- GaSiO₃ (P3̄1m): PBEsol bulk elastic modulus 149 GPa
- Ti2VBi (P4/mmm): PET-OMat-S (machine-learned potential) frequency of the lowest Γ-point optical mode (negative values denote imaginary frequencies) 124.9 cm-1
- MnSiO3 (C2/c): r2SCAN+U bulk elastic modulus 93 GPa [expt.: bulk modulus 88 GPa (clinopyroxene HP-C2/c, high-pressure phase)]
- KTiBr₄ (P1̄): r2SCAN+U+rVV10 volume per atom 31.3 A^3/atom
- glassy aluminum-silicon-oxygen (25 at.% Al, 12.5 at.% Si and 62.5 at.% O), silver interstitial defect (Agᵢ), site-to-site average: r2SCAN (remark: the same calculation in HSE06 failed its lab check; a learned potential made the glass) charge-state transition level (2+/+) referenced to the VBM -0.42 eV, charge-state transition level (+/0) referenced to the VBM 3.61 eV, charge-state transition level (0/−) referenced to the VBM 3.32 eV, charge-state transition level (+/−) referenced to the VBM 3.47 eV
- LiBaRh2As2 (P-3m1): r2SCAN bare Drude plasma energy 4.46 eV, lowest principal unscreened plasma frequency 3.35 eV, lowest plasmon excitation energy 12.43 eV, negative of the ratio of the real to the imaginary part of the permittivity at 633 nm 0.03, solar absorptance of an opaque sample 51 %, daylight transmittance of a 10 nm film 42 %
- Ga₃Al₃P₄N₂ (P3m1): PET-OMAD-S (machine-learned potential) E_form -0.45 eV per atom
- GaCl (Cmcm): rVV10 frequency of the lowest Γ-point optical mode (negative values denote imaginary frequencies) 48.83 cm-1